Computed values

[r2SCAN] fluorite-type nickel disilicide, vacancy-mediated Pt diffusion on the Ni sublattice (remark: In r2SCAN the search met a form with two or more host atoms on other elements' sites, 3.0 eV under the path's top; The r2SCAN search in 96 sites also met a path whose top is at only about 2.9 eV): energy barrier for three-dimensional migration = 3.92 eV, highest transition-state energy among solute hops = 3.92 eV
[HSE06 on a learned potential's paths] orthorhombic SZO (space group Pnma, no. 62), migration of the Sr vacancy, ion charge: 2, path: the easiest: migration energy ΔEm = 3.16 eV
[r2SCAN] tetragonal STO, He_i diffusion, net charge 0: energy barrier for three-dimensional migration = 0.83 eV
[HSE06] 4H-silicon carbide, vacancy-mediated Se diffusion on the Si sublattice, singly positive, unpaired electrons: 1: migration barrier in the (0 0 1) plane = 6.51 eV, highest transition-state energy among solute hops = 6.36 eV
[r2SCAN] β-silicon nitride, Zr_i diffusion, doubly positive, unpaired electrons: 2 (remark: this method missed its lab check): migration barrier along [0 0 1] = 0.73 eV
[r2SCAN] zinc-blende gallium(III) phosphide, Li_i diffusion, singly positive: energy barrier for three-dimensional migration = 0.65 eV
[r2SCAN] rock-salt zirconium mononitride, vacancy-mediated P diffusion on the N sublattice: energy barrier for three-dimensional migration = 3.83 eV, highest transition-state energy among solute hops = 3.83 eV
[RPA+ on HSE06's orbitals] bixbyite yttria, C_i diffusion, net charge +4 (remark: this method missed its lab check): migration barrier in all three dimensions = 2.09 eV
[r2SCAN+rVV10 on a learned potential's paths] 2H-molybdenum ditelluride (space group P63/mmc, no. 194), Te_i diffusion, path: the easiest: migration energy ΔEm = 0.16 eV
[r2SCAN on a learned potential's paths] cubic zinc(II) selenide, migration of the Zn vacancy, ion charge: 2, path: the easiest: migration energy ΔEm = 1.29 eV
[r2SCAN] bixbyite scandia, Li_i diffusion, singly positive (remark: this method missed its lab check): migration barrier in all three dimensions = 0.52 eV
[HSE06 on a learned potential's paths] CdZnSe2 (space group P-4m2, no. 115), migration of the Zn vacancy, ion charge: 2, path: the easiest: migration energy ΔEm = 1.33 eV
[HSE06] rock-salt magnesia, S_i diffusion, doubly positive (remark: this method missed its lab check): migration barrier in the (1 1 1) plane = 0.66 eV
[HSE06] zircon-type hafnium orthosilicate, Fe_i diffusion, net charge 0, unpaired electrons: 2 (remark: this method missed its lab check): migration barrier along [0 0 1] = 0.42 eV
[RPA+ on r2SCAN's orbitals] polar orthorhombic hafnia, Fe_i diffusion, triply positive, unpaired electrons: 1 (remark: If the spin changes on the way, to 5 unpaired electrons, the barrier in r2SCAN could be as low as 2.20 eV; If the spin changes on the way, to 5 unpaired electrons, the barrier in HSE06 could be as low as 2.04 eV; If the spin changes on the way, to 3 unpaired electrons, the barrier in r2SCAN in the smaller cell could be as low as 2.30 eV; this method missed its lab check): migration barrier along [0 0 1] = 3.32 eV
[HSE06] ordered zinc-blende SiGe, In_i diffusion, singly positive (remark: In r2SCAN the search met a form with two or more host atoms on other elements' sites, 1.3 eV under the path's top): energy barrier for three-dimensional migration = 1.59 eV
[r2SCAN+rVV10 on a learned potential's paths] Zr5Te6 (space group P-3m1), Te migration by the vacancy mechanism, path: the easiest: migration energy ΔEm = 1.75 eV
[r2SCAN] orthorhombic disilicon dinitride oxide, C_i diffusion, doubly negative: migration barrier along [0 0 1] = 2.24 eV, upper bound on the 3D migration barrier = 2.81 eV
[HSE06] rhombohedral yttrium oxyfluoride, vacancy-mediated In diffusion on the Y sublattice, triply negative: migration barrier in the (0 0 1) plane = 2.98 eV, highest transition-state energy among solute hops = 1.89 eV
[r2SCAN on a learned potential's paths] hexagonal indium(III) nitride, migration of the In vacancy, ion charge: 3, path: the easiest: migration energy ΔEm = 1.61 eV
[r2SCAN] rutile stannic oxide, migration of the O vacancy, doubly positive (remark: not checked against measurements): single-hop diffusion barrier at the shortest hop distance of 2.61 Å = 1.04 eV
[RPA+ on HSE06's orbitals] InP, Zr migration by the interstitial mechanism, zinc-blende, charge +4: migration barrier in all three dimensions = 2.44 eV
[HSE06] zinc-blende boron arsenide, Mo_i diffusion, net charge 0 (remark: In r2SCAN the search met a form with two or more host atoms on other elements' sites, 2.7 eV under the path's top; r2SCAN's value in the smaller cell, where this and the later corrections are taken, differs from the larger cell's by 0.26 eV; this method missed its lab check): migration barrier in all three dimensions = 3.69 eV
[HSE06 on a learned potential's paths] Ag3SbS4 (space group I-42m, no. 121), migration of the Ag vacancy, ion charge: 1, path: the easiest: migration energy ΔEm = 0.44 eV
[r2SCAN] wurtzite beryllia, F_i diffusion, singly positive (remark: At the highest saddle the closed shell isn't the lowest electronic state; this method missed its lab check): migration barrier in all three dimensions = 2.26 eV
[r2SCAN on a learned potential's paths] foordite (tin niobate), migration of the Sn vacancy, ion charge: 2, path: the easiest: migration energy ΔEm = 1.39 eV
[RPA+ on HSE06's orbitals] wurtzite zinc(II) oxide, Ca_i diffusion, doubly positive (remark: In r2SCAN a form with the displaced host atom further from the guest, or the host further rearranged, lies up to 0.3 eV below the lowest compact form; this method missed its lab check): migration barrier in the (0 0 1) plane = 0.47 eV
[r2SCAN+rVV10 on a learned potential's paths] Ba4SnS5 (space group I4), Ba migration by the vacancy mechanism, charge: 2, path: the easiest: migration energy ΔEm = 1.28 eV
[r2SCAN] orthorhombic yttrium trifluoride, Cr_i diffusion, triply positive, unpaired electrons: 3 (remark: The lowest form's or the saddle's largest moves, in the smaller cell and then in HSE06, add up to over 0.8 Å, so HSE06's value is less sure): migration barrier along [0 1 0] = 2.53 eV, upper bound on the 3D migration barrier = 2.86 eV
[HSE06 on a learned potential's paths] wolframite-type ScTaO4 (space group P2/c), Sc migration by the vacancy mechanism, charge: 3, path: the easiest: migration energy ΔEm = 2.38 eV
[r2SCAN] tetragonal stannous oxide, vacancy-mediated N diffusion on the O sublattice, singly negative (remark: In r2SCAN, at the highest saddle, a mostly filled level lies 0.15 eV above the host's conduction edge, so with that method's gap the defect may not hold this charge there): migration barrier in the (0 0 1) plane = 1.82 eV, highest transition-state energy among solute hops = 1.82 eV, upper bound on the 3D migration barrier = 3.54 eV
[r2SCAN] zinc-blende cadmium telluride, Li_i diffusion, singly positive: energy barrier for three-dimensional migration = 0.30 eV